Simulation summary

We ran r²SCAN on the Al–Ca antisite pair in beta-Ca3Al2N4 (charge: 0) and found that its total energy change on exchanging the positions of two nearby atoms is 3.83 eV.